DFT results

Formula	Symmetry	Functional	Remark	Result
PtCu5Al4	P3m1, No. 156	HSE06 hybrid DFT	-	cell volume V 139.2 Å³; number of atoms in the cell 10
RbInSe2	I-42d, No. 122	r²SCANh	-	volume of the unit cell (Z = 4) 545.4 Å³
Sn2F3I	Cmcm, No. 63	PET-MAD-S 1.6 (machine-learned potential)	-	volume of the unit cell 550.2 Å³; number of atoms in the cell 24
Y6Al3O	Cmc21, No. 36	r2SCAN meta-GGA	-	conventional cell volume (40 atoms) 1025 Å³
Zr3Co6Al2In	Immm, No. 71	r2SCAN meta-GGA	-	cell volume 342.8 Å³; number of formula units Z 2
GaInPAs	P2221, No. 17	optB88-vdW	-	cell volume V (8 atoms) 203.9 Å³
Ti2MoN3	P-3m1, No. 164	r2SCAN meta-GGA	-	cell volume 58.16 Å³; number of formula units Z 1; volume per atom 9.694 Å³
CdMnTe2	Pmm2, No. 25	HISS	not the ground state	unit cell volume (12 atoms) 406.1 Å³
CdHg2S3	Cc, No. 9	Stillinger-Weber (force field)	-	unit-cell volume 600.7 Å³; number of formula units Z 4
YPd5Al2	I4/mmm, No. 139	MACE-MPA-0 (machine-learned potential)	-	volume of the unit cell (Z = 2) 257.0 Å³
Pd23AuSb12Te12	R3	r2SCAN meta-GGA	-	conventional cell volume (hexagonal axes, Z = 3) 3080 Å³
CaFe2S4	I4/m, No. 87	HSE03	-	unit-cell volume 331.6 Å³; number of formula units Z 2; volume per atom 23.69 Å³
Cs2Er2HfTe6	C2/m, No. 12	r²SCAN+rVV10	-	unit cell volume 864.2 Å³; number of formula units Z 2
La2AlRuO6	R-3, No. 148	DFT (PBE)	-	volume of the unit cell (hexagonal axes) 357.2 Å³; number of formula units Z 3; volume per atom 11.91 Å³
SiGe5N8	Pm	PET-OMat-S (machine-learned potential)	-	unit cell volume 172.7 Å³; number of formula units Z 1
CrZr24W7N48	Cm, No. 8	r2SCAN meta-GGA	-	unit cell volume (Z = 2) 1989 Å³